According to r2SCAN meta-GGA, cubic antiperovskite Ca3AsN has a main component V_zz of the EFG tensor at Ca of -10.7 ×10²¹ V/m², a η of the EFG at Ca of 0.00, a Ca quadrupolar coupling constant C_Q (absolute value) of 10.6 MHz, a highest-frequency Ca NQR line of 2.27 MHz, a main component V_zz of the EFG tensor at As of 0.00 ×10²¹ V/m² and a main component V_zz of the EFG tensor at N of 0.00 ×10²¹ V/m².

According to r2SCAN meta-GGA, MnFeB in #2 has a main component V_zz of the EFG tensor at Mn of 2.15 ×10²¹ V/m², a η of the EFG at Mn of 0.81, a Mn quadrupolar coupling constant C_Q (absolute value) of 17.2 MHz, a highest-frequency Mn NQR line of 4.69 MHz, a main component V_zz of the EFG tensor at Fe of 1.56 ×10²¹ V/m² and a η of the EFG at Fe of 0.30.

According to r2SCAN meta-GGA, Zr5Rh in #123 has a main component V_zz of the EFG tensor at Rh of -2.79 ×10²¹ V/m² and a η of the EFG at Rh of 0.00.

At the r2SCAN meta-GGA level, Y2ScAs2 in #127 shows a main component V_zz of the EFG tensor at As of 1.26 ×10²¹ V/m², a η of the EFG at As of 0.90, an As quadrupolar coupling constant C_Q (absolute value) of 9.45 MHz and a highest-frequency As NQR line of 5.32 MHz.

At the r2SCAN meta-GGA level, Ti2VRh9 in #123 shows a main component V_zz of the EFG tensor at Ti of 0.12 ×10²¹ V/m², a η of the EFG at Ti of 0.00, a Ti quadrupolar coupling constant C_Q (absolute value) of 0.693 MHz, a highest-frequency Ti NQR line of 0.149 MHz, a main component V_zz of the EFG tensor at V of -0.12 ×10²¹ V/m² and a η of the EFG at V of 0.00.

According to r2SCAN meta-GGA, Au6In2Sn in #12 has a main component V_zz of the EFG tensor at In of 20.6 ×10²¹ V/m², a η of the EFG at In of 0.31, an In quadrupolar coupling constant C_Q (absolute value) of 385 MHz, a highest-frequency In NQR line of 63.7 MHz, a main component V_zz of the EFG tensor at Sn of 19.9 ×10²¹ V/m² and a η of the EFG at Sn of 0.58.

At the r2SCAN meta-GGA level, Ti5MoBi2 in #139 shows a main component V_zz of the EFG tensor at Mo of 12.4 ×10²¹ V/m², a η of the EFG at Mo of 0.00, a Mo quadrupolar coupling constant C_Q (absolute value) of 6.61 MHz, a highest-frequency Mo NQR line of 1.98 MHz, a main component V_zz of the EFG tensor at Bi of -1.22 ×10²¹ V/m² and a η of the EFG at Bi of 0.00.

At the r²SCAN+rVV10 level, C16H16N2O4S in P21 shows a main component V_zz of the EFG tensor at S of 2.81 ×10²¹ V/m², a η of the EFG at S of 0.52, a S quadrupolar coupling constant C_Q (absolute value) of 4.72 MHz and a highest-frequency S NQR line of 2.47 MHz.

According to r²SCAN+rVV10, TlBr2F in C2/m has a main component V_zz of the EFG tensor at Tl of 5.38 ×10²¹ V/m², a η of the EFG at Tl of 0.07, a main component V_zz of the EFG tensor at Br of -34.2 ×10²¹ V/m², a η of the EFG at Br of 0.34, a Br quadrupolar coupling constant C_Q (absolute value) of 255 MHz and a highest-frequency Br NQR line of 130 MHz.

At the r2SCAN meta-GGA level, InGa3N4 in Cm shows a main component V_zz of the EFG tensor at In of -3.52 ×10²¹ V/m², a η of the EFG at In of 0.75, an In quadrupolar coupling constant C_Q (absolute value) of 65.7 MHz and a highest-frequency In NQR line of 10.4 MHz.

At the r2SCAN meta-GGA level, Sr5MgIn4 in #123 shows a main component V_zz of the EFG tensor at Mg of 0.33 ×10²¹ V/m², a η of the EFG at Mg of 0.00, a Mg quadrupolar coupling constant C_Q (absolute value) of 1.57 MHz and a highest-frequency Mg NQR line of 0.471 MHz.

At the r2SCAN meta-GGA level, RbSbB2O6 in #31 shows a main component V_zz of the EFG tensor at Rb of 2.41 ×10²¹ V/m², a η of the EFG at Rb of 0.33, a Rb quadrupolar coupling constant C_Q (absolute value) of 7.77 MHz, a highest-frequency Rb NQR line of 3.95 MHz, a main component V_zz of the EFG tensor at Sb of -6.17 ×10²¹ V/m² and a η of the EFG at Sb of 0.45.

According to r²SCAN+U, SrCaFe(PO4)2 in P-1 has a main component V_zz of the EFG tensor at Sr of -6.38 ×10²¹ V/m², a η of the EFG at Sr of 0.84, a Sr quadrupolar coupling constant C_Q (absolute value) of 47.1 MHz, a highest-frequency Sr NQR line of 7.38 MHz, a main component V_zz of the EFG tensor at Ca of -2.39 ×10²¹ V/m² and a η of the EFG at Ca of 0.76.

According to r2SCAN meta-GGA, Hf2PdPt5 in #55 has a main component V_zz of the EFG tensor at Hf of -1.70 ×10²¹ V/m², a η of the EFG at Hf of 0.30, a Hf quadrupolar coupling constant C_Q (absolute value) of 139 MHz, a highest-frequency Hf NQR line of 29.4 MHz, a main component V_zz of the EFG tensor at Pd of -6.30 ×10²¹ V/m² and a η of the EFG at Pd of 0.05.

According to r2SCAN meta-GGA, Cu3V(PO4)4 in Pm has a main component V_zz of the EFG tensor at V of 7.60 ×10²¹ V/m², a η of the EFG at V of 0.39, a V quadrupolar coupling constant C_Q (absolute value) of 9.55 MHz and a highest-frequency V NQR line of 2.02 MHz.

At the r2SCAN meta-GGA level, LaScMg2 in #123 shows a main component V_zz of the EFG tensor at La of -12.2 ×10²¹ V/m², a η of the EFG at La of 0.00, a La quadrupolar coupling constant C_Q (absolute value) of 60.7 MHz, a highest-frequency La NQR line of 13.0 MHz, a main component V_zz of the EFG tensor at Sc of 1.29 ×10²¹ V/m² and a η of the EFG at Sc of 0.00.